{"formula": "AgCuO2", "sg": "C2/m", "case": "F on O's site, in equilibrium with the phases into which the crystal would decompose", "xc": "r²SCAN with HSE06 band edges", "formation energy at the VBM for charge state +1 [eV]": 0.36, "formation energy at the VBM for charge state 0 [eV]": 0.85, "formation energy at the VBM for charge state -1 [eV]": 2.21}
{"formula": "K₃B₆O₁₀Br", "sg": "R3m, rhombohedral", "case": "antisite bromine on the oxygen sublattice, Wyckoff position 9b at (0.22, 0.78, 0.49), most favourable chemical potential limit for the defect", "xc": "r²SCAN with HSE06 band edges", "formation energy at the VBM for charge state +1 [eV]": -0.01, "formation energy at the VBM for charge state 0 [eV]": 4.83, "formation energy at the VBM for charge state -1 [eV]": 8.29}
{"formula": "Ca₅Ga₂As₆ (calcium gallium arsenide)", "sg": "Pbam, orthorhombic", "case": "sulfur replacing arsenic, 4h site at (0.16, 0.1, 0.5), under the most favorable growth conditions for the defect", "xc": "r²SCAN with HSE06 band edges", "remark": "further charges may be stable", "formation energy at the VBM for charge state +1 [eV]": 0.76, "formation energy at the VBM for charge state -1 [eV]": 1.80}
{"formula": "ScGeSbO₆", "sg": "P4₂nm, tetragonal", "case": "antisite germanium on the antimony sublattice, optimal growth conditions for forming the defect", "xc": "r²SCAN with HSE06 band edges", "remark": "further charges may be stable", "formation energy at the VBM for charge state 0 [eV]": 2.01, "formation energy at the VBM for charge state -1 [eV]": 2.98}
{"formula": "Li₂PtH₆ (lithium platinum hydride)", "sg": "Fm3̄m, cubic", "case": "native platinum interstitial, μi fixed by the host's decomposition phases", "xc": "r²SCAN with HSE06 band edges", "remark": "further charges may be stable", "formation energy at the VBM for charge state +4 [eV]": -5.69, "formation energy at the VBM for charge state +3 [eV]": -4.28, "formation energy at the VBM for charge state +2 [eV]": -2.71, "formation energy at the VBM for charge state +1 [eV]": -0.84, "formation energy at the VBM for charge state 0 [eV]": 1.67, "formation energy at the VBM for charge state -1 [eV]": 5.33}
{"formula": "Ba₂P₂TeO₉", "sg": "P1̄, triclinic", "case": "hydrogen at an interstitial site, optimal growth conditions for forming the defect", "xc": "r²SCAN with HSE06 band edges", "formation energy at the VBM for charge state +1 [eV]": -1.75, "formation energy at the VBM for charge state 0 [eV]": 2.17, "formation energy at the VBM for charge state -1 [eV]": 4.88}
{"formula": "LaOS", "sg": "Cmce, orthorhombic", "case": "lanthanum vacancy defect, optimal growth conditions for forming the defect", "xc": "r²SCAN with HSE06 band edges", "remark": "further charges may be stable", "formation energy at the VBM for charge state -3 [eV]": 4.72}
{"formula": "Cu₂ZnSnSe₃S", "sg": "P1, triclinic", "case": "tin vacancy defect, optimal growth conditions for forming the defect", "xc": "r²SCAN with HSE06 band edges", "remark": "further charges may be stable", "formation energy at the VBM for charge state +2 [eV]": 2.54, "formation energy at the VBM for charge state +1 [eV]": 2.74, "formation energy at the VBM for charge state 0 [eV]": 3.35, "formation energy at the VBM for charge state -1 [eV]": 4.05, "formation energy at the VBM for charge state -2 [eV]": 4.51, "formation energy at the VBM for charge state -3 [eV]": 5.80}
{"formula": "Ca₂PdO₄ (calcium palladium oxide)", "sg": "Pbam, orthorhombic", "case": "calcium vacancy defect, μi fixed by the host's decomposition phases", "xc": "r²SCAN with HSE06 band edges", "formation energy at the VBM for charge state +2 [eV]": 4.48, "formation energy at the VBM for charge state 0 [eV]": 3.93, "formation energy at the VBM for charge state -1 [eV]": 4.16, "formation energy at the VBM for charge state -2 [eV]": 5.13}
{"formula": "CuGa₂AsTe₂", "sg": "I4̄m2, tetragonal", "case": "arsenic vacancy defect, optimal growth conditions for forming the defect", "xc": "r²SCAN+rVV10 with HSE06 band edges", "formation energy at the VBM for charge state +1 [eV]": 2.59, "formation energy at the VBM for charge state -3 [eV]": 4.47}
{"formula": "Si-I", "case": "chlorine at an interstitial site, optimal growth conditions for forming the defect", "xc": "r²SCAN with HSE06 band edges", "formation energy at the VBM for charge state +1 [eV]": 3.12, "formation energy at the VBM for charge state 0 [eV]": 4.24}
{"formula": "InAl₂P₃ (indium aluminum phosphide)", "sg": "Cc, monoclinic", "case": "hydrogen at an interstitial site, optimal growth conditions for forming the defect", "xc": "r²SCAN with HSE06 band edges", "formation energy at the VBM for charge state +1 [eV]": 0.72, "formation energy at the VBM for charge state -1 [eV]": 3.47}
{"formula": "chalcopyrite CuAlS₂", "case": "gadolinium replacing copper, optimal growth conditions for forming the defect", "xc": "r²SCAN with HSE06 band edges", "formation energy at the VBM for charge state +1 [eV]": 1.99, "formation energy at the VBM for charge state 0 [eV]": 3.72, "formation energy at the VBM for charge state -1 [eV]": 6.56, "formation energy at the VBM for charge state -2 [eV]": 9.65, "formation energy at the VBM for charge state -3 [eV]": 13.34}
{"formula": "ZnP4", "sg": "P41212", "case": "C on P's site, site 8b at 0.07 0.68 0.8, in the growth that favours it most", "xc": "r²SCAN with HSE06 band edges", "remark": "further charges may be stable", "formation energy at the VBM for charge state 0 [eV]": 1.88, "formation energy at the VBM for charge state -1 [eV]": 2.43}
{"formula": "BaAl₂Te₄ (barium aluminum telluride)", "sg": "P4/nbm, tetragonal", "case": "nitrogen replacing tellurium, optimal growth conditions for forming the defect", "xc": "r²SCAN+rVV10 with HSE06 band edges", "remark": "further charges may be stable", "formation energy at the VBM for charge state 0 [eV]": 3.68, "formation energy at the VBM for charge state -1 [eV]": 4.28}
{"formula": "Ba₂Ge (barium germanide)", "sg": "Pnma, orthorhombic", "case": "boron replacing germanium, optimal growth conditions for forming the defect", "xc": "r²SCAN with HSE06 band edges", "remark": "further charges may be stable", "formation energy at the VBM for charge state +3 [eV]": 1.91, "formation energy at the VBM for charge state +2 [eV]": 1.81}
{"formula": "gamma-Sr₂GeSe₄", "case": "lanthanum replacing strontium, Wyckoff position 4a at (0, 0, 0), chemical potentials most favourable to the defect", "xc": "r²SCAN+rVV10 with HSE06 band edges", "formation energy at the VBM for charge state +1 [eV]": -1.13, "formation energy at the VBM for charge state -1 [eV]": 3.68}
{"formula": "CdZn7Se8", "sg": "F-43m", "case": "interstitial Zn, in the growth that favours it most", "xc": "r²SCAN with HSE06 band edges", "remark": "further charges may be stable", "formation energy at the VBM for charge state +2 [eV]": -0.81, "formation energy at the VBM for charge state 0 [eV]": 3.41}
{"formula": "Fe₃Al₂Si₃ (iron aluminum silicide)", "sg": "P1̄, triclinic", "case": "phosphorus replacing silicon, Wyckoff position 2i (0.18, 0.98, 0.89), at the chemical potential limit that most favours the defect", "xc": "r²SCAN with HSE06 band edges", "formation energy at the VBM for charge state +1 [eV]": 0.68, "formation energy at the VBM for charge state 0 [eV]": 1.16}
{"formula": "Ba₄Zr₃TiO₁₂ (barium zirconium titanium oxide)", "sg": "I4mm, tetragonal", "case": "zirconium vacancy defect, Wyckoff position 2a at (0, 0, 0.25), chemical potentials most favourable to the defect", "xc": "r²SCAN with HSE06 band edges", "remark": "By its imaginary polar vibration the perfect crystal would distort at 0 K, and these numbers are for the undistorted form", "formation energy at the VBM for charge state -4 [eV]": 10.60}
{"formula": "rhombohedral AgBiSe₂", "case": "native silver interstitial, optimal growth conditions for forming the defect", "xc": "r²SCAN with HSE06 band edges", "formation energy at the VBM for charge state +1 [eV]": 0.45, "formation energy at the VBM for charge state 0 [eV]": 1.17}
{"formula": "Janus SnSeS", "case": "nitrogen replacing sulfur, optimal growth conditions for forming the defect", "xc": "r²SCAN+rVV10 with HSE06 band edges", "formation energy at the VBM for charge state 0 [eV]": 3.42, "formation energy at the VBM for charge state -1 [eV]": 4.33}
{"formula": "Zn₃BeSe₄ (zinc beryllium selenide)", "sg": "I4̄2m, tetragonal", "case": "lithium replacing zinc, Wyckoff position 2a at (0, 0, 0), chemical potentials most favourable to the defect", "xc": "r²SCAN with HSE06 band edges", "formation energy at the VBM for charge state 0 [eV]": 1.08, "formation energy at the VBM for charge state -1 [eV]": 1.17}
{"formula": "wurtzstannite Cu₂HgGeS₄", "case": "antisite copper on the germanium sublattice, optimal growth conditions for forming the defect", "xc": "r²SCAN with HSE06 band edges", "formation energy at the VBM for charge state -3 [eV]": 4.84}